We ran r2SCAN+rVV10 on skippenite (Bi2TeSe2) [R-3m] and found that its closest Bi–Se contact distance is 2.87 Å and its closest Bi–Te contact distance is 3.24 Å.
We ran DFT-r2SCAN on Ca3Rh2Si4 [C2/m] and found that its closest Rh–Si contact distance is 2.32 Å and its closest Ca–Si contact distance is 2.99 Å.
When NaPdIO6 [P-31c] is calculated with DFT-r2SCAN, the closest I–O contact distance is 1.90 Å, the closest Pd–O contact distance is 2.00 Å and the closest Na–O contact distance is 2.40 Å.
We ran DFT-r2SCAN on Pt9Cu2Ag [P4/mmm] and found that its closest Pt–Cu contact distance is 2.72 Å, its Pt–Pt nearest-neighbor distance is 2.72 Å and its closest Pt–Ag contact distance is 2.76 Å.
We ran DFT-r2SCAN on HfZr4N [C2/c] and found that its closest Zr–N contact distance is 2.25 Å and its closest Hf–Zr contact distance is 3.19 Å.
We ran r2SCAN+rVV10 on NH4Eu(SO4)2 [P21/c] and found that its closest N–H contact distance is 1.02 Å, its closest S–O contact distance is 1.44 Å and its closest Eu–O contact distance is 2.39 Å.
We ran DFT-r2SCAN on AcSi7P10 [P1] and found that its closest Si–P contact distance is 2.20 Å and its closest Ac–P contact distance is 3.34 Å.
When ScPdZnIn [F-43m] is calculated with DFT-r2SCAN, the closest Pd–In contact distance is 2.83 Å, the closest Sc–Pd contact distance is 2.83 Å and the closest Sc–Zn contact distance is 2.83 Å.